DFT results

double perovskite lanthanum nickel manganite [P21/c]
functional: r2SCAN+U
bulk modulus: 167 GPa

CoAl2 [Fm-3m]
functional: PET-OMAD-S (machine-learned potential)
bulk modulus: 113 GPa

Ba2LuCu3O6 [P4/mmm]
functional: DFT-r2SCAN
bulk modulus: 107 GPa

SrLaGa3 [Cmcm]
functional: DFT-r2SCAN
bulk modulus: 48 GPa

V2CuAl [P4/mmm]
functional: HISS
bulk modulus: 174 GPa

Yb2Au [Pnma]
functional: DFT-r2SCAN
bulk modulus: 50 GPa

Pd7Cd [Fm-3m]
functional: PET-MAD-S 1.6 (machine-learned potential)
bulk modulus: 159 GPa

Ir2Ni [Immm]
functional: DFT-r2SCAN
bulk modulus: 329 GPa